Compound; Space group; Method; Result; experiment
ordered InSe0.5S2.5; No. 1; r²SCAN+rVV10; "shear modulus 9 GPa; Young's modulus 23 GPa"; -
AlIrTi; No. 189; DFT-r2SCAN; "shear modulus 90.8 GPa; Young's modulus 236 GPa; Poisson ratio 0.30; density 9.80 g/cm³; hydrostatic bulk modulus 193 GPa; universal anisotropy index 0.12"; -
InFeLa3S7; No. 173; DFT-r2SCAN; "shear modulus 25.1 GPa; Young's modulus 65.4 GPa; Poisson ratio 0.30; density 4.74 g/cm³; hydrostatic bulk modulus 54.9 GPa; universal anisotropy index 0.18"; -
ordered AgTa0.5Nb0.5O3; No. 146; r²SCAN+rVV10; "shear modulus 46 GPa; Young's modulus 127 GPa"; -
GaYbGe; No. 194; DFT-r2SCAN; "shear modulus 37.0 GPa; Young's modulus 92.1 GPa; Poisson ratio 0.24; density 8.31 g/cm³; hydrostatic bulk modulus 54.0 GPa; universal anisotropy index 1.6"; -
Au2RuLa3; No. 65; DFT-r2SCAN; "shear modulus 10.8 GPa; Young's modulus 31.0 GPa; Poisson ratio 0.43; density 9.94 g/cm³; hydrostatic bulk modulus 73.2 GPa; universal anisotropy index 3.0"; -
IrAsS; No. 29; DFT-r2SCAN; "shear modulus 123 GPa; Young's modulus 300 GPa; Poisson ratio 0.23; density 10.1 g/cm³; hydrostatic bulk modulus 182 GPa; universal anisotropy index 0.29"; IrAsS (pyrite-type derivative): density 10.23 g/cm³ (298 K, X-ray density)
AgPd2RhBa6; No. 146; DFT-r2SCAN; "shear modulus 8.7 GPa; Young's modulus 22.6 GPa; Poisson ratio 0.30; density 5.23 g/cm³; hydrostatic bulk modulus 19.2 GPa; universal anisotropy index 0.38"; -
Y7La3; No. 12; DFT-r2SCAN; "shear modulus 20.3 GPa; Young's modulus 50.4 GPa; Poisson ratio 0.24; density 4.99 g/cm³; hydrostatic bulk modulus 32.1 GPa; universal anisotropy index 0.55"; -
NiLaSi; No. 187; DFT-r2SCAN; "shear modulus 28 GPa; Young's modulus 76 GPa"; -
CuYTe2; No. 156; r²SCAN+rVV10; "shear modulus 26.7 GPa; Young's modulus 69.3 GPa; Poisson ratio 0.30; density 6.10 g/cm³; hydrostatic bulk modulus 57.2 GPa; universal anisotropy index 0.56"; -
Ni3Ge; No. 194; DFT-r2SCAN; "shear modulus 73.1 GPa; Young's modulus 197 GPa"; -